Q: What does diffusion Monte Carlo give for antimony pentoxide (Sb2O5) (space group C2/c, no. 15) (on the r2SCAN structure)?
A: The cohesive energy per atom is 4.30 eV atom⁻¹.
Experiment gives it a cohesive energy of 4.2 eV per atom.

Q: What does r²SCAN give for La4Cu6MnS10 (space group P-1)?
A: The cohesive energy per atom is 4.85 eV atom⁻¹.

Task: estimate the r2SCAN+rVV10 result for chalcopyrite cadmium silicon arsenide.
Answer: cohesive energy per atom 3.26 eV atom⁻¹

Q: What does r²SCAN give for thallium lead telluride (Tl4PbTe3) (space group I4/mcm, no. 140)?
A: The cohesive energy per atom is 2.65 eV atom⁻¹.

Q: What does r2SCAN+rVV10 give for alpha-selenium dioxide?
A: The cohesive energy per atom is 3.55 eV atom⁻¹.